La2Ta2O7F2 (space group C2/m)
functional: HSE06 hybrid DFT
theoretical band gap: 4.7 eV

LiAsN2 (space group I-42d)
functional: HSE06 hybrid DFT
theoretical band gap: 5.1 eV

Ca3Al2Hf2SiO12 (space group I41/acd)
functional: HSE06 hybrid DFT
theoretical band gap: 6.3 eV

Pt2Al (space group Pnma), biaxially strained by -2.4% in the (010) plane
functional: DFT (PBEsol)
theoretical band gap: 0.0 eV

Mg5SSe4 (space group Immm), under 2 GPa
functional: DD-RSH-CAM
theoretical band gap: 3.1 eV

Al3P2As (space group P-4m2), under 2 GPa
functional: DFT (PBEsol)
theoretical band gap: 1.2 eV

TiSi4TaC6 (space group P3m1), (10-10) plane strained biaxially by +2.4%, remaining dimensions unchanged
functional: HSE06 hybrid DFT
theoretical band gap: 0.0 eV

HfSnO4 (space group P2/c)
functional: r2SCAN meta-GGA
theoretical band gap: 4.1 eV

BaAg2In6 (space group P4/mmm)
functional: r2SCAN meta-GGA
theoretical band gap: 0.0 eV

ZnPdF6 (space group R-3)
functional: r2SCAN meta-GGA
theoretical band gap: 2.1 eV

LaCN2F (space group P2_1/m)
functional: DFT (PBEsol)
theoretical band gap: 2.9 eV

LiMgLaPd2 (space group I-4m2), +1.6% strain along [100], no Poisson relaxation
functional: vdW-DF-cx
theoretical band gap: 0.0 eV

Ba2ScGaS5 (space group Cmc2_1)
functional: HSE06 hybrid DFT
theoretical band gap: 2.8 eV

WAs (space group Pnma), biaxially strained by +1% in the (001) plane
functional: HSE06 hybrid DFT
theoretical band gap: 0.0 eV

GaAl5P4As2 (space group Cm), biaxially strained by -2% in the (001) plane
functional: HSE06@PBE
theoretical band gap: 2.1 eV

Hf2Ni2Sn (space group Cmmm)
functional: HSE06 hybrid DFT
theoretical band gap: 0.0 eV